crystal	symmetry	system	method	result
Y₃NiPt₂Zn₃	#189	-	DFT (r2SCAN)	V_zz at the Y nucleus 2.25 ×10²¹ V/m²; asymmetry parameter of the electric field gradient at Y 0.91; V_zz at the Ni nucleus 1.13 ×10²¹ V/m²; asymmetry parameter of the electric field gradient at Ni 0.00; absolute value of eQV_zz/h at the nickel nucleus 4.44 MHz; highest-frequency Ni NQR line 2.22 MHz
PbSe(111) [Fm3̄m] on top of BaAl₂O₄(0001) [P6₃22]	-	-	r²SCAN+rVV10	work of separation 0.937 J m-2; shortest nearest-neighbor distance across the interface 2.41 Å; interfacial dipole energy -0.00898 eV
Y₅Sn₃/6H-SiC(0001) interface	-	-	DFT (r2SCAN)	specific interface energy γ_i 1.77 J m-2
YbOBr	P4/nmm	sheet, 2 layers	rVV10	energy of cleavage 0.36 J m-2
Fe₄CoRh	#216	-	hybrid DFT (HSE06)	net magnetization 2.44 μB/atom
Zr₄Si₂CN	#164	in the Ti₄Si₂CN lattice	PET-OMat-S (machine-learned potential)	softest optical mode frequency at q = 0 (negative if unstable) 115.4 cm⁻¹
CsTl₂MnBr₅	#140	-	hybrid DFT (HSE06)	calculated minimum direct band gap 3.97 eV; bandgap calculated with spin–orbit coupling (SOC) 3.67 eV
C₁₄H₁₆N₂O₈Zn(110) surface	#2	terminated by 2 H (out of 3 H), with H beneath, from the bulk band edges	hybrid DFT (HSE06)	VBM depth below vacuum 6.48 eV